Calculated properties

Task: estimate the r2SCAN+rVV10 result for MoGa6Al7Sb6As7N (space group R3).
Answer: volume of the conventional unit cell (hexagonal axes, Z = 3) 2019 Å³

Task: estimate the r2SCAN+rVV10 result for trigonal CaMg$_{2}$Se$_{3}$ (space group P$\bar{3}$m1).
Answer: volume of the conventional unit cell (Z = 1) 132.2 Å³